Calculated properties

r²SCAN predicts that Sr2Au4GaSi3 in P-4m2 has an elastic constant (C11) of 147 GPa, an elastic constant (C12) of 45.6 GPa, an elastic constant (C13) of 74.2 GPa, an elastic constant (C33) of 142 GPa, an elastic constant (C44) of 45.7 GPa and an elastic constant (C66) of 28.9 GPa.

r2SCAN with spin–orbit coupling predicts that rhombohedral WS$_2$ (remark: The undoped crystal's own electrons and holes change the coefficient by 10 μV/K or more up to 10¹⁸ per cm³ at 900 K, and the second set's often at heavier doping and lower temperature too. Those values hang on the gap, and on giving electrons and holes the same relaxation time. r2SCAN usually makes a gap too narrow. HSE06 gives these bands a gap of 1.45 eV) has a undoped conductivity over relaxation time (a, 600 K) of 0.00024 ×10¹⁸ per Ω m s, a undoped conductivity over relaxation time (a, 900 K) of 0.014 ×10¹⁸ per Ω m s, a undoped conductivity over relaxation time (c, 600 K) of 0.00021 ×10¹⁸ per Ω m s and a undoped conductivity over relaxation time (c, 900 K) of 0.011 ×10¹⁸ per Ω m s.

LDA predicts that Pt$_5$Co$_3$ in P4/mmm has a density of states within about 0.2 eV of the Fermi level of 1.048 states/eV per atom, a spin polarisation near the Fermi level of -43.93 %, a largest spin moment on one atom of 1.885 μB and an orbital moment of the most magnetic element of 0.039 μB.

HSE gives a zinc monovacancy in ZnCd$_2$S$_3$ in Imm2 a transition level above valence band (+2/0) of 0.79 eV, a transition level below conduction band (+2/0) of 1.57 eV, a transition level above valence band (0/-2) of 1.03 eV and a transition level below conduction band (0/-2) of 1.33 eV.

r2SCAN+rVV10 gives the (110) surface of La8SnBi5 in I-4 (ending in half a plane of Bi over La) a mean surface energy of 0.94 J/m² and a mean tensile surface stress averaged over directions of 0.4 N/m.

vdW-DF-cx gives RhTa$_3$ in Fm-3m a lowest optical phonon at the zone centre (negative if imaginary) of 153.2 cm⁻¹.

r2SCAN+rVV10 gives tetragonal MoO$_2$(100)/tetragonal ZrSiSe(001) a work of separation of 0.288 J/m², a shortest distance across of 2.93 Å and a contact potential of 1.40 eV.

a learned potential, on a structure that the potential relaxed and DFT didn't gives VBrF$_2$ in Cmcm a volume by a learned potential, on a structure that it relaxed and DFT didn't of 17.97 Å³ per atom, a formation energy by a learned potential, on a structure that it relaxed and DFT didn't of -2.422 eV per atom and an energy above rivals by a learned potential, on a structure that it relaxed and DFT didn't of 43 meV per atom.

r2SCAN+U gives Li6NiF8 in Fm-3m a field gradient Vzz (Li) of 0.051 ×10²¹ V/m², a field gradient's asymmetry (Li) of 0.83, a quadrupole coupling size (Li) of 0.049 MHz, a highest NQR line (Li) of 0.027 MHz and a field gradient Vzz (Ni) of 0.00 ×10²¹ V/m².

HSE predicts that substitutional silver on the zirconium site in non-crystalline O-Zr (33.3 at.% Zr, balance O) (average over sites) (remark: this method failed its lab check; a learned potential made the glass) has a transition level above valence band (0/-1) of 0.95 eV, a transition level below conduction band (0/-1) of 4.26 eV, a transition level above valence band (-1/-2) of 1.92 eV, a transition level below conduction band (-1/-2) of 3.29 eV, a transition level above valence band (-2/-3) of 2.31 eV and a transition level below conduction band (-2/-3) of 2.89 eV.

r2SCAN+rVV10 gives Sn$_3$CaBr$_8$ in R-3m an electron mass (in the ab plane) of 0.41 m_e and an electron mass (along c) of 8.9 m_e.

r2SCAN+U shifted to the HSE06 gap gives Fe$_5$O$_2$F$_8$ in P2$_1$ a computed onset above band gap of 0.25 eV, an onset of direct absorption at 10 per μm of 2.89 eV, a direct absorption at 589 nm of 0.47 per μm and an efficiency of an ideal solar cell 0.5 μm thick by direct absorption of 12.8 %.

r²SCAN gives Sn$_3$ZnAu$_4$Ca$_2$ in P-4m2 a nearest neighbours (Au–Sn) of 2.64 Å, a nearest neighbours (Au–Zn) of 2.70 Å and a nearest neighbours (Ca–Sn) of 3.42 Å.

r2SCAN with HSE06 band edges predicts that substitutional zirconium on the samarium site in Sm$_2$O$_2$CN$_2$ in P-3m1 (at the allowed chemical potentials that minimize its formation energy) has a formation energy with Fermi level in mid gap of 0.52 eV.

r²SCAN gives Sn$_2$Mn$_3$Ge in P6/mmm a states at the Fermi level of 0.38 per eV per atom.

r²SCAN predicts that RuK$_4$O$_4$ in C2/m (remark: doubtful) has a mean electron mass of 4.17 m_e.

r2SCAN+rVV10 with HSE06 band edges predicts that S vacancy in Ac3Si2S8I in C2/c (site 8f at 0.22 0.43 0.41) (remark: further charges may be stable) has a transition level above valence band (+2/0) of 1.55 eV, a transition level below conduction band (+2/0) of 2.45 eV, a transition level above valence band (0/-1) of 3.65 eV, a transition level below conduction band (0/-1) of 0.36 eV, a transition level above valence band (-1/-2) of 3.68 eV and a transition level below conduction band (-1/-2) of 0.33 eV.

r²SCAN gives Ir$_4$Mg$_7$Y$_3$ in C2/m a resistivity times mean free path along worst axis of 30.1 ×10⁻¹⁶ Ω m².

rVV10 gives PtVS$_3$Te in P3m1 (lattice fixed to that of SnPtS$_3$Te) a lowest optical phonon at the zone centre (negative if imaginary) of 15.19 cm⁻¹.

HSE06@PBE predicts that Na2SeO4 in Cmcm (+0.75% uniaxial strain along [010]) has a computed band gap of 5.49 eV.

GGA-PBEsol predicts that VSrO$_2$ in C2/m (remark: doubtful: the gap is so narrow that the bands may be inverted) has a mean electron mass of 0.58 m_e.

revPBE predicts that ThOTe in P4/nmm (remark: it relaxed far from the starting structure) has an energy of formation of -2.54 eV/atom.

HSE predicts that Hf$_5$Ca$_2$O$_{12}$ in P1 has a volume of 12.4 Å³/atom.

r2SCAN+rVV10 gives Cs4CeY3S8 in R-3m an energy above hull of 7 meV/atom, a cohesive energy of 4.98 eV/atom and a density of 4.22 g/cm³.